Computed values

monoclinic InGa3As3Sb [Pm] | SCAN0 | conventional cell volume 199.9 Å³ | number of formula units Z 1
YAlSe3 [Pnma] | r2SCAN+rVV10 | conventional cell volume (20 atoms) 572.6 Å³
BaAlSiF [P4/nmm] | DFT (PBEsol) | conventional cell volume (Z = 2) 169.0 Å³
rhombohedral LiRuC2O6 [R-3] | r2SCAN meta-GGA | conventional cell volume (hexagonal axes) 276.4 Å³ | number of formula units Z 3 | volume per atom 9.215 Å³
wurtzite GaSb [P63mc] | DFT (PBEsol) | conventional cell volume 114.0 Å³ | number of atoms in the cell 4
monoclinic TiSiP2I2 [Pm] | r2SCAN+D3(BJ) | conventional cell volume 158.2 Å³ | number of formula units Z 1
tetragonal BaPd2As2 [P4/mmm] | SevenNet-l3i5 (machine-learned potential) | conventional cell volume 116.5 Å³ | number of formula units Z 1
tetragonal SnICl [P4/nmm] | r2SCAN+rVV10 | conventional cell volume (6 atoms) 175.2 Å³
triclinic Na2Mn3O7 [P-1] | r2SCAN+rVV10 | conventional cell volume 265.4 Å³ | number of atoms in the cell 24 | volume per atom 11.06 Å³
monoclinic Fe3Pt6MnNi2 [C2/m] | r2SCAN+rVV10 (remark: not the ground state) | conventional cell volume 329.2 Å³ | number of formula units Z 2
monoclinic Sc5Ga5Al2 [C2/m] | r2SCAN meta-GGA | conventional cell volume 445.7 Å³ | number of formula units Z 2
cubic LaIrTe [P213] | DFT (PBE) | conventional cell volume (Z = 4) 320.6 Å³
orthorhombic Rb2CaI3Cl [Immm] | r2SCAN meta-GGA | conventional cell volume (14 atoms) 614.8 Å³
rhombohedral KErTe2 [R-3m] | r2SCAN meta-GGA | conventional cell volume (hexagonal axes) 420.2 Å³ | number of atoms in the cell 12 | volume per atom 35.02 Å³
Ba2AuInO4 [P4/mmm] | MACE-MPA-0 (machine-learned potential) | conventional cell volume (8 atoms) 153.1 Å³ | volume per atom 19.14 Å³
defect chalcopyrite HgGa2S4 [I-4] | r2SCAN+rVV10 | conventional cell volume 313.3 Å³ | number of atoms in the cell 14
orthorhombic InAlSeS2 [Cmc21] | r2SCAN+rVV10 | conventional cell volume 466.8 Å³ | number of formula units Z 4
orthorhombic In2AlAs3 [Imm2] | DFT-LDA | conventional cell volume 305.5 Å³ | number of atoms in the cell 12
CsCl-type CsBr [Pm-3m] | PET-MAD-S 1.6 (machine-learned potential) | conventional cell volume (2 atoms) 80.87 Å³
rhombohedral In3GaAl3P7 [R3m] | DFT (PBEsol) | conventional cell volume (hexagonal axes) 942.5 Å³ | number of atoms in the cell 42
tetragonal LaPtAl2Ge [I4mm] | r2SCAN meta-GGA | conventional cell volume (Z = 2) 200.3 Å³
Mo2W2ReS9Te [Cm] | r2SCAN+D3(BJ) | conventional cell volume (Z = 2) 566.2 Å³
orthorhombic BaIn2B2O7 [Cmcm] | SevenNet-l3i5 (machine-learned potential) | conventional cell volume 708.1 Å³ | number of atoms in the cell 48
tetragonal La3MoAs5 [P4bm] | r2SCAN+rVV10 | conventional cell volume 1801 Å³ | number of atoms in the cell 72 | volume per atom 25.01 Å³
monoclinic CaFe16Ge7O32 [Cm] | r2SCAN+U | conventional cell volume (Z = 2) 1225 Å³
hexagonal AgMgN [P63/mmc] | r2SCAN meta-GGA | conventional cell volume 85.25 Å³ | number of formula units Z 2
AlInPAs [I212121] | SevenNet-l3i5 (machine-learned potential) | conventional cell volume 399.6 Å³ | number of atoms in the cell 16
monoclinic InGaAl2N4 [Pm] | DFT (PBEsol) | conventional cell volume 94.96 Å³ | number of formula units Z 1 | volume per atom 11.87 Å³
V2AlC MAX phase [P63/mmc] | PET-MAD-S 1.6 (machine-learned potential) | conventional cell volume (8 atoms) 94.72 Å³
Hf3TiO8 [I-42m] | LAK | conventional cell volume 265.3 Å³ | number of formula units Z 2
AlGa2PAs2 [Imm2] | SevenNet-l3i5 (machine-learned potential) | conventional cell volume (Z = 2) 271.2 Å³
tetragonal LaSc4Ga5 [P4/mmm] | DFT (PBEsol) | conventional cell volume (10 atoms) 195.0 Å³ | volume per atom 19.50 Å³